First-principles data

formula  symmetry  system  theory  remark  result
In₄NP₂As  Amm2  -  PBEsol+D3(BJ)  -  calculated occupied-unoccupied gap 0.000 eV
Pd₃NiSi₄  P2₁/m  -  r2SCAN  -  dimensionless electron–phonon coupling (EPC) strength λ 0.35; proportion of the total e-ph coupling strength λ carried by the three lowest-lying branches 17 %; SC transition temperature (Tc) 0.00 K; anisotropic superconducting transition temperature 0.18 K; γ (with electron-phonon mass enhancement) 6.6 mJ/(K² mol of formula units); spin-summed Fermi-level DOS 0.26 per eV per atom
FeHf₂Si₂  C2/m  -  r2SCAN  -  net spin moment 0.00 μ_B/atom
InMn₄Ti  F4̄3m  -  HSE06  doubtful  electronic density of states near the Fermi level (within about 0.2 eV) 0.420 states/eV per atom; spin polarisation near the Fermi level -6.89 %; maximum spin magnetic moment on a single atom 3.994 Bohr magnetons
Al₉Co₂Sr (213̄1) surface  P6/mmm  no spin  r2SCAN  -  specific surface energy 1.50 J m⁻²
Zn2InGa8  Cm  -  r2SCAN  -  magnitude of the In quadrupole coupling constant 169 MHz; highest In NQR frequency 27.8 MHz
Mg₂Y₃  R3̄c  -  r2SCAN  -  magnetic moment on the yttrium atom 0.15 Bohr magnetons
Cu3TeS3Cl  R3m  (11-20) surface, ending in CuTeSCl over Cu, from the bulk band edges  HSE06  -  VBM depth below vacuum 6.16 eV
ordered Rb₀.₅K₁.₅CuP  Pm  -  r2SCAN+rVV10  -  Rb 4p orbital occupancy per atom 6.0; mean energy of the filled rubidium 4p states measured from the valence band edge -12.16 eV; K 3p orbital occupancy per atom 6.0; mean energy of the filled potassium 3p states measured from the valence band edge -14.94 eV; Cu 3d orbital occupancy per atom 9.8; mean energy of the filled copper 3d states measured from the valence band edge -2.15 eV
diamond (C)  -  complex formed by a carbon interstitial and germanium at a substitutional site (Cᵢ–Ge_C)  HSE06  another spin is within 0.1 eV  net spin moment at charge 0 0 Bohr magnetons
Cs₂PtC₂(101̄0)/InP(110)  -  -  r2SCAN+rVV10  -  work of separation (WoS) 0.306 J m⁻²; shortest interatomic distance across the interface 3.57 Å; dipole potential step across the interface -2.04 eV
C10H14O4Pt  P-1  -1.6% biaxial strain in the (001) plane  r2SCAN+rVV10  -  calculated energy band gap 2.51 eV